Computed values

Crystal; Space group; Functional; Result
Bi12SiO20; I23; r2SCAN; cell volume (Z = 2) 1045 Å³
HfZr2PtSe8; P2/m; PET-OMat-S+D3(BJ) (machine-learned potential); "volume of the unit cell 278.7 Å³; number of atoms in the cell 12"
CoSi (cobalt monosilicide); P6_3/mmc, No. 194; GFN1-xTB (tight binding); volume of the unit cell (4 atoms) 62.81 Å³
LiCl·6H2O; P-1; r²SCAN+D3; "unit cell volume 166.8 Å³; number of formula units Z 1"
CoCrO3; R-3, No. 148; r²SCAN+U; volume of the unit cell (hexagonal axes, 30 atoms) 273.3 Å³
Ga4AlInN6; R3, No. 146; r²SCAN+rVV10; unit-cell volume (hexagonal axes, Z = 3) 424.8 Å³
TaAl2; Pmmn, No. 59; HISS; "volume of the unit cell 100.8 Å³; number of formula units Z 2"
L12 HfRh3; -; r2SCAN; "unit cell volume 59.96 Å³; number of formula units Z 1"
CoPd; P-6m2; revTPSS; "unit cell volume 25.63 Å³; number of atoms in the cell 2"
Pb2Sn2CdTe5; P3m1, No. 156; PBEsol; "unit cell volume 330.5 Å³; number of atoms in the cell 10"
Ti2V; I4/mmm, No. 139; PBEsol; "volume of the unit cell 91.86 Å³; number of atoms in the cell 6"
YAg2O4; C2/c; r2SCAN; "cell volume V 352.0 Å³; number of atoms in the cell 28"
fluorite-type strontium fluoride; -; PBE+D3; "volume of the conventional unit cell (12 atoms) 198.5 Å³; volume per atom 16.54 Å³"
LiNb8O10; I4_1/amd, No. 141; r2SCAN; "unit cell volume 940.9 Å³; number of atoms in the cell 76"
Cs2NaAgF6; Fm-3m, No. 225; MS-B86bl; cell volume V (Z = 4) 762.5 Å³
TaAlF6; Fm-3m, No. 225; WC; "unit-cell volume 717.0 Å³; number of atoms in the cell 32; volume per atom 22.41 Å³"
CaY3; P-6m2, No. 187; AM05; unit cell volume (4 atoms) 133.3 Å³
Sr2TiSnO6; P4/mmm, No. 123; PBE; "unit-cell volume 132.4 Å³; number of atoms in the cell 10"
Ga4P2AsSb; P3m1, No. 156; PET-OMat-S (machine-learned potential); "unit cell volume 190.1 Å³; number of formula units Z 1; volume per atom 23.77 Å³"
Ag2In4BiSbS4; C222, No. 21; PET-MAD-S 1.6+D3(BJ) (machine-learned potential); conventional cell volume (Z = 2) 666.2 Å³
Cs2HfTe6; R32, No. 155; r²SCAN+rVV10; unit cell volume (hexagonal axes, 27 atoms) 1231 Å³
TlCl (thallium chloride); Pm-3m, No. 221; LAK; conventional cell volume (2 atoms) 60.04 Å³
Fe(NO3)2 (iron(II) nitrate); Pbca, No. 61; r²SCAN+U+rVV10; volume of the conventional unit cell (Z = 4) 420.8 Å³
TaNSe; P2_1/c, No. 14; PBEsol; cell volume (12 atoms) 172.2 Å³